DFT results

Q: What does DFT-r2SCAN give for Y<sub>3</sub>Mg<sub>3</sub>RhPt<sub>2</sub> in P-62m?
A: The volume of the unit cell is 189.5 Å³ and the number of atoms in the cell is 9.

Q: What does DFT-PBEsol give for Y8C2Se3S in C2/m?
A: The conventional cell volume is 659.6 Å³ and the number of formula units Z is 2.

Task: estimate the DFT-r2SCAN result for HfZr<sub>4</sub>O in C2/c.
Answer: cell volume V 473.5 Å³ and number of formula units Z 4

Q: What does DFT-r2SCAN give for ordered AlP<sub>0.6</sub>As<sub>0.4</sub> in Imm2?
A: The unit cell volume (20 atoms) is 427.9 Å³.

Task: estimate the PET-OMat-S (machine-learned potential) result for ordered ZnS<sub>0.5</sub>Te<sub>0.5</sub> in R3m.
Answer: cell volume (hexagonal axes, 12 atoms) 297.6 Å³

Q: What does PET-OMat-S (machine-learned potential) give for Co<sub>4</sub>Cu<sub>5</sub>Ni in P2/m?
A: The unit cell volume is 113.6 Å³ and the number of atoms in the cell is 10.

Q: What does DFT-PBE give for Ga<sub>5</sub>AlAs<sub>6</sub> in Cm?
A: The cell volume (24 atoms) is 573.9 Å³.

Q: What does r2SCAN+rVV10 give for ordered Sr<sub>0.5</sub>Ca<sub>0.5</sub>Se<sub>0.5</sub>S<sub>0.5</sub> in R3m?
A: The unit-cell volume (hexagonal axes) is 317.8 Å³ and the number of atoms in the cell is 12.

Q: What does DFT-r2SCAN give for Nb2AuCuS4 in P-3m1?
A: The volume of the unit cell (Z = 1) is 147.0 Å³.

Task: estimate the r2SCAN+rVV10 result for LaNiRhIn in Pmma.
Answer: conventional cell volume (8 atoms) 159.9 Å³

Task: estimate the DFT-PBEsol result for Sb<sub>3</sub>AlAs<sub>4</sub> in Pmm2.
Answer: cell volume V 188.9 Å³ and number of atoms in the cell 8

Q: What does DFT-HSE06 give for ScGaO<sub>3</sub> in C2/m?
A: The unit cell volume is 235.8 Å³ and the number of formula units Z is 4.

Q: What does HSE03 give for K5LiSbAs in R3m?
A: The cell volume V (hexagonal axes) is 854.9 Å³ and the number of formula units Z is 3.

Task: estimate the DFT-r2SCAN result for ZrTiZnGa in I-4m2.
Answer: unit cell volume (8 atoms) 135.3 Å³

Q: What does DFT-r2SCAN give for TaW<sub>4</sub>Ti in Cmm2?
A: The cell volume V (Z = 2) is 195.8 Å³.

Task: estimate the SevenNet-0+D3(BJ) (machine-learned potential) result for GaPO<sub>4</sub> in I-4.
Answer: unit cell volume (12 atoms) 177.8 Å³